Calculated properties

With r2SCAN, we obtain for monoclinic Fe2Pd5 (space group No. 15) a net moment per formula unit of 8.21 μB. Calculations on ilmenite-type MnTiO3 with r2SCAN+U+rVV10 yield a magnetic moment of 0.00 μB/formula unit. Calculations on VXe15N16H16O48F32 (space group Cm) with r2SCAN (remark: the magnetic order is undecided) yield a magnetic moment per formula unit of 3.00 μB. With r2SCAN, we obtain for Ba5YO6 (space group C2/m) a net magnetic moment of 0.00 μB per formula unit. Calculations on hexagonal ScCo3BeB (space group No. 191) with PBE yield a magnetic moment of 0.47 μB/formula unit. Calculations on Ni3Te2 (space group P21/m) with r2SCAN yield a net moment per formula unit of 0.00 μB. Calculations on trigonal NaTl2CrCl6 (space group No. 164) with TASK (remark: other calculations of this phase find no net moment) yield a net moment m per formula unit of 3.0 μ_B. Calculations on cubic CuCo5O8 (space group No. 216) with PBEsol (remark: another spin order may be lower) yield a magnetic moment per formula unit of 3.83 μB. Calculations on tetragonal VCu2Bi (space group No. 123) with r2SCAN+rVV10 yield a total spin moment of 0.00 μB/formula unit. With r2SCAN, we obtain for trigonal Ba2InVO6 (space group No. 164) a net moment m per formula unit of 0.00 μ_B. With r2SCAN+U, we obtain for anatase TiO2 (space group I41/amd) a total spin moment of 0.00 μB per formula unit. With PBEsol+SOC, we obtain for rhombohedral MnFe2Al4 (space group No. 166) (remark: doubtful) a total spin moment per formula unit of 0.00 μB. With r2SCAN+rVV10, we obtain for cubic Na3PSe4 a magnetic moment of 0.00 μB per formula unit. With r2SCAN+rVV10, we obtain for monoclinic Cu2GaAl3P2Se4 (space group No. 5) a magnetic moment of 0.00 μB/formula unit. Calculations on monoclinic Nb3Ge5As (space group No. 5) with r2SCAN+rVV10 yield a total magnetic moment per formula unit of 0.00 μB. Calculations on rhombohedral LiTl2FeCl6 (space group No. 166) with r2SCAN+U+rVV10 yield a magnetic moment of 0.00 μB/formula unit. Calculations on trigonal EuBe2As2 (space group No. 164) with r2SCAN yield a magnetic moment of 7.0 μB per formula unit. Calculations on tetragonal Cs2AgScI6 (space group No. 87) with r2SCAN yield a net magnetic moment of 0.00 μB per formula unit. With r2SCAN, we obtain for MgZr31Ga16 (space group Fmm2) a total spin moment of 0.00 μB per formula unit. With r2SCAN, we obtain for La3CoN (space group Pnma) a magnetic moment per formula unit of 0.00 μB. Calculations on orthorhombic Y2ZrS5 (space group No. 62) with r2SCAN+rVV10 yield a magnetic moment of 0.00 μB per formula unit. With r2SCAN, we obtain for monoclinic V3Pb2O9 (space group No. 9) (remark: other calculations of this phase find no net moment) a total spin moment per formula unit of 0.99 μB. Calculations on tetragonal Rb2UZrO6 (space group No. 99) with r2SCAN yield a total spin moment per formula unit of 0.00 μB. Calculations on K2NaCl3 (space group P-3m1) with HSE06 yield a magnetic moment of 0.00 μB per formula unit. With r2SCAN+rVV10, we obtain for monoclinic ScSbF6 (space group No. 9) a net magnetic moment of 0.00 μB/formula unit. Calculations on hexagonal CoNiGe (space group No. 194) with r2SCAN yield a magnetic moment per formula unit of 0.00 μB. With r2SCAN+rVV10, we obtain for orthorhombic PbBiO2I (space group No. 63) a total magnetic moment per formula unit of 0.00 μB. With r2SCAN, we obtain for orthorhombic SrSnSe2 (space group No. 31) a magnetic moment of 0.00 μB/formula unit. With PBEsol, we obtain for tetragonal SrNi3S4 (space group No. 121) a net moment per formula unit of 0.00 μB. Calculations on monoclinic CrPS4 (space group No. 12) with PBEsol+U+SOC (remark: other calculations of this phase find no net moment) yield a magnetic moment of 3.0 μB/formula unit. With r2SCAN, we obtain for tetragonal CsBF4 (space group No. 85) a total magnetic moment of 0.00 μB/formula unit. Calculations on monoclinic Tl2BaO4 (space group No. 11) with r2SCANh yield a magnetic moment per formula unit of 0.00 μB.